Computed values

When Be4NpN4 (I4/m) is calculated with DFT-r2SCAN, the G is 138.6 GPa and the Young's modulus E is 342 GPa.